NiPS (P21/c) by r2SCAN => elastic stiffness constant C44 6.0 GPa, elastic stiffness constant C55 54.0 GPa, elastic stiffness constant C66 62.3 GPa, elastic stiffness constant C15 -1.7 GPa, elastic stiffness constant C25 -4.1 GPa, elastic stiffness constant C35 -10.3 GPa
CrPTe3 (C2/m) by LDA => net magnetic moment μ 0.54 Bohr magnetons per atom
trigonal GeAtBr (P3m1) by r2SCAN+SOC => SOC-induced valence-band spin splitting 100 meV, spin-orbit-induced spin splitting in the conduction band 61 meV, k-linear conduction-band spin-splitting coefficient 1.2 eV Å
C20H22F4O6S2 (C2) by r2SCAN+rVV10 => mean Bader basin volume V_Bader of C 9.7 Å^3, mean Bader basin volume V_Bader of H 6.3 Å^3, mean Bader basin volume V_Bader of O 16.6 Å^3, mean Bader basin volume V_Bader of S 5.6 Å^3, mean Bader basin volume V_Bader of F 15.3 Å^3
monoclinic TlMgMnTe3 (P2_1/m) by r2SCAN+rVV10 => principal component of the electric field gradient at the thallium site 2.46 ×10²¹ V/m², Tl quadrupolar asymmetry parameter ηQ 0.59, principal component of the electric field gradient at the magnesium site -0.98 ×10²¹ V/m², Mg quadrupolar asymmetry parameter ηQ 0.57, magnitude of CQ(Mg) 4.73 MHz, highest Mg NQR frequency 1.34 MHz
beta-silicon nitride (P6_3/m), defect pair of substitutional oxygen on the nitrogen site and interstitial hydrogen by HSE06 (remark: the host may rearrange around O_N–H_i(-4); some electrons of O_N–H_i(-4) may be the host's own; O_N–H_i(-4) may not be converged; shallow levels aren't counted) => lowest stable net charge -4 e
MnCu2Au6 (C2/m) by r2SCAN => magnitude of CQ(Cu) 4.26 MHz, highest Cu NQR frequency 2.25 MHz
orthorhombic YbMgAu (Pnma) by r2SCAN => fraction of daylight transmitted by a 10-nm-thick film 26 %, hyperbolic bandwidth 0.00 eV, average interband ε₂ between 800 and 2500 nm 50